r2SCAN predicts that HfNbFeSi₂ in C2/m has an absolute value of eQV_zz/h at the niobium nucleus of 46.7 MHz, a highest-frequency Nb NQR line of 7.31 MHz, a V_zz at the Fe nucleus of 4.71 ×10²¹ V/m² and an electric field gradient asymmetry η at the iron nucleus of 0.17.

r2SCAN+rVV10 predicts that Sr₄PtAsO in I4mm has an absolute value of eQV_zz/h at the oxygen nucleus of 2.47 MHz and a highest-frequency O NQR line of 0.740 MHz.

r2SCAN+rVV10 gives C10H9ClN2O in P-1 an absolute value of eQV_zz/h at the chlorine nucleus of 68.0 MHz and a highest-frequency Cl NQR line of 34.0 MHz.

r2SCAN+U gives CrTiTaO₆ in P4₂nm an absolute value of eQV_zz/h at the titanium nucleus of 9.76 MHz, a highest-frequency Ti NQR line of 1.95 MHz, a V_zz at the Ta nucleus of -15.3 ×10²¹ V/m², an electric field gradient asymmetry η at the tantalum nucleus of 0.45, an absolute value of eQV_zz/h at the tantalum nucleus of 1176 MHz and a highest-frequency Ta NQR line of 247 MHz.

r2SCAN+U gives NaSrVF₆ in P312 an absolute value of eQV_zz/h at the strontium nucleus of 8.61 MHz, a highest-frequency Sr NQR line of 1.44 MHz, a V_zz at the V nucleus of 8.72 ×10²¹ V/m², an electric field gradient asymmetry η at the vanadium nucleus of 0.00, an absolute value of eQV_zz/h at the vanadium nucleus of 11.0 MHz and a highest-frequency V NQR line of 2.35 MHz.

r2SCAN gives Y10CoAl3 in P63/mmc an absolute value of eQV_zz/h at the aluminum nucleus of 4.85 MHz and a highest-frequency Al NQR line of 1.30 MHz.

r2SCAN+rVV10 gives CaInBr₃ in Cmcm an absolute value of eQV_zz/h at the indium nucleus of 29.3 MHz and a highest-frequency In NQR line of 4.46 MHz.

r2SCAN gives V3Mn2Al2 in R-3m an absolute value of eQV_zz/h at the aluminum nucleus of 2.63 MHz and a highest-frequency Al NQR line of 0.788 MHz.

r2SCAN predicts that Ti₃Nb in P6₃/mmc has an absolute value of eQV_zz/h at the niobium nucleus of 16.8 MHz and a highest-frequency Nb NQR line of 2.80 MHz.

r2SCAN+U gives RaYCuCoO₅ in P4/nmm an absolute value of eQV_zz/h at the copper nucleus of 42.8 MHz, a highest-frequency Cu NQR line of 21.4 MHz, a V_zz at the Co nucleus of 19.0 ×10²¹ V/m², an electric field gradient asymmetry η at the cobalt nucleus of 0.00, an absolute value of eQV_zz/h at the cobalt nucleus of 193 MHz and a highest-frequency Co NQR line of 41.4 MHz.

r2SCAN predicts that ScTi₂In₄ in I4/mmm has an absolute value of eQV_zz/h at the titanium nucleus of 14.9 MHz, a highest-frequency Ti NQR line of 3.19 MHz, a V_zz at the In nucleus of -12.7 ×10²¹ V/m², an electric field gradient asymmetry η at the indium nucleus of 0.02, an absolute value of eQV_zz/h at the indium nucleus of 236 MHz and a highest-frequency In NQR line of 39.4 MHz.

r2SCAN+U gives Rb₂ZnPu₃O₁₂ in P-1 an absolute value of eQV_zz/h at the zinc nucleus of 4.48 MHz and a highest-frequency Zn NQR line of 1.24 MHz.

r2SCAN+U+rVV10 gives KCuHgCl₅ in C2/c an absolute value of eQV_zz/h at the copper nucleus of 94.8 MHz and a highest-frequency Cu NQR line of 47.4 MHz.

r2SCAN+rVV10 gives ZrH2I6 in C2/c an absolute value of eQV_zz/h at the hydrogen nucleus of 0.090 MHz and a highest-frequency H NQR line of 0.068 MHz.

r2SCAN+rVV10 gives GaAs in P42/mnm an absolute value of eQV_zz/h at the arsenic nucleus of 1.90 MHz and a highest-frequency As NQR line of 0.952 MHz.

r2SCAN predicts that Ba₂Au₆ZnSn in C2/m has an absolute value of eQV_zz/h at the zinc nucleus of 16.3 MHz, a highest-frequency Zn NQR line of 4.46 MHz, a V_zz at the Sn nucleus of -7.10 ×10²¹ V/m² and an electric field gradient asymmetry η at the tin nucleus of 0.87.

r2SCAN+rVV10 gives Cs2RbLaBr6 in P21/c an absolute value of eQV_zz/h at the rubidium nucleus of 5.24 MHz, a highest-frequency Rb NQR line of 2.62 MHz, a V_zz at the La nucleus of 1.78 ×10²¹ V/m², an electric field gradient asymmetry η at the lanthanum nucleus of 0.15, an absolute value of eQV_zz/h at the lanthanum nucleus of 8.85 MHz and a highest-frequency La NQR line of 1.89 MHz.

r2SCAN gives Mo₂AlC MAX phase an absolute value of eQV_zz/h at the aluminum nucleus of 14.2 MHz, a highest-frequency Al NQR line of 4.25 MHz, a V_zz at the C nucleus of -0.09 ×10²¹ V/m² and an electric field gradient asymmetry η at the carbon nucleus of 0.00.

r2SCAN gives LaCo2SiC in Cmcm an absolute value of eQV_zz/h at the cobalt nucleus of 45.8 MHz, a highest-frequency Co NQR line of 9.68 MHz, a V_zz at the Si nucleus of 1.87 ×10²¹ V/m², an electric field gradient asymmetry η at the silicon nucleus of 0.22, a V_zz at the C nucleus of -2.93 ×10²¹ V/m² and an electric field gradient asymmetry η at the carbon nucleus of 0.36.

r2SCAN predicts that VNi₂Ru in P4/mmm has an absolute value of eQV_zz/h at the nickel nucleus of 11.0 MHz, a highest-frequency Ni NQR line of 5.81 MHz, a V_zz at the Ru nucleus of -7.12 ×10²¹ V/m², an electric field gradient asymmetry η at the ruthenium nucleus of 0.00, an absolute value of eQV_zz/h at the ruthenium nucleus of 79.2 MHz and a highest-frequency Ru NQR line of 23.8 MHz.

r2SCAN gives TiCoZn₂ in Pmmn an absolute value of eQV_zz/h at the cobalt nucleus of 25.8 MHz, a highest-frequency Co NQR line of 5.32 MHz, a V_zz at the Zn nucleus of 2.25 ×10²¹ V/m², an electric field gradient asymmetry η at the zinc nucleus of 0.62, an absolute value of eQV_zz/h at the zinc nucleus of 6.65 MHz and a highest-frequency Zn NQR line of 1.87 MHz.

r2SCAN+rVV10 gives K₈I₄BrCl₃ in R-3m an absolute value of eQV_zz/h at the chlorine nucleus of 2.14 MHz and a highest-frequency Cl NQR line of 1.09 MHz.

r2SCAN predicts that KBePO₄ in Pna2₁ has an absolute value of eQV_zz/h at the beryllium nucleus of 0.119 MHz, a highest-frequency Be NQR line of 0.061 MHz, a V_zz at the P nucleus of 0.49 ×10²¹ V/m² and an electric field gradient asymmetry η at the phosphorus nucleus of 0.29.

r2SCAN gives Ba₂MgRh₂ in Immm an absolute value of eQV_zz/h at the magnesium nucleus of 13.4 MHz, a highest-frequency Mg NQR line of 3.70 MHz, a V_zz at the Rh nucleus of -9.08 ×10²¹ V/m² and an electric field gradient asymmetry η at the rhodium nucleus of 0.07.